Formula & Space group & Functional & Result \\
\hline
cubic TlMgCl₃ & Pm-3m, no. 221 & r²SCAN & unit-cell volume (5 atoms) 123.2 Å³ \\
orthorhombic NbCoGe & Pnma, no. 62 & r²SCAN & unit-cell volume (Z = 4) 167.8 Å³; volume per atom 13.98 Å³ \\
orthorhombic Cd₇Cu & Fmmm, no. 69 & GGA-PBEsol & unit-cell volume 626.1 Å³; number of formula units Z 4; volume per atom 19.57 Å³ \\
cubic BaThO₃ & Pm-3m, no. 221 & r²SCAN & unit-cell volume 95.70 Å³; number of atoms in the cell 5 \\
tetragonal Rh₄Ni₅ & I4/mmm, no. 139 & GGA-PBEsol & unit-cell volume (Z = 2) 214.7 Å³ \\
monoclinic Ca₈PtAg₂ & C2/m, no. 12 & r²SCAN & unit-cell volume (Z = 2) 679.6 Å³ \\
rhombohedral Sc₄NiPt₂Au & R-3m, no. 166 & r²SCAN & unit-cell volume (hexagonal axes) 425.6 Å³; number of formula units Z 3 \\
orthorhombic BaPb₄Se₅ & Immm, no. 71 & PET-MAD-S 1.6 (machine-learned potential) & unit-cell volume (20 atoms) 618.4 Å³; volume per atom 30.92 Å³ \\
C49 HfSi₂ & Cmcm, no. 63 & MACE-MPA-0 (machine-learned potential) & unit-cell volume (Z = 4) 193.5 Å³ \\
zinc-blende GaSb & - & GGA-PBEsol & unit-cell volume (8 atoms) 228.3 Å³ \\
orthorhombic GeSe₂ & Fdd2, no. 43 & GGA-PBE & unit-cell volume (Z = 24) 2433 Å³; volume per atom 33.79 Å³ \\
trigonal SrGe₂ & - & RPBE & unit-cell volume (3 atoms) 80.94 Å³; volume per atom 26.98 Å³ \\
orthorhombic Rb₂NiAs₂ & Cmcm, no. 63 & PET-MAD-S 1.6 (machine-learned potential) & unit-cell volume (20 atoms) 578.3 Å³ \\
orthorhombic PbScO(BO₃) & Pnma, no. 62 & r2SCAN+U+rVV10 & unit-cell volume 373.5 Å³; number of formula units Z 4 \\
tetragonal In₂SnS & I-42d, no. 122 & WC & unit-cell volume 498.3 Å³; number of formula units Z 4 \\
scheelite LaNbO₄ & - & GGA-PBE & unit-cell volume 345.6 Å³; number of atoms in the cell 24 \\